Simulation summary

At the DFT (r2SCAN) level, ZnHg2S3 in #36 shows a ΔH_f of -0.46 eV per atom.

At the DFT (r2SCAN) level, MgSc3O in #221 shows a ΔH_f of -1.32 eV per atom.

According to DFT (r2SCAN), SiSb3 in #166 has a ΔH_f of 0.22 eV per atom.

At the SG4 level, In5N3As2 in #160 (remark: doubtful: it includes the strain energy of another functional's geometry) shows a ΔH_f of 0.18 eV per atom.

According to DFT (r2SCAN), PtBa2LiO6 in #225 has a ΔH_f of -1.81 eV per atom.

At the DFT (LDA) level, KRb2As in #194 (remark: doubtful: it includes the strain energy of another functional's geometry) shows a ΔH_f of -0.34 eV per atom.

According to hybrid DFT (HSE06), Au2SbTe in #38 has a ΔH_f of 0.02 eV per atom.

At the DFT (r2SCAN) level, CuKRb4O3 in #71 shows a ΔH_f of -1.09 eV per atom.

According to PET-OMat-S (machine-learned potential), Ga2Zn2VZrHf2 in #21 has a ΔH_f of -0.24 eV per atom.

According to r²SCAN+rVV10, C20H12Ag2O4 in #15 has a ΔH_f of -0.14 eV per atom.

According to MACE-MPA-0 (machine-learned potential), SnNi2Y2 in #71 has a ΔH_f of -0.60 eV per atom.

According to rev-vdW-DF2, AlRu2La2 in #71 (remark: doubtful: it includes the strain energy of another functional's geometry) has a ΔH_f of -0.32 eV per atom.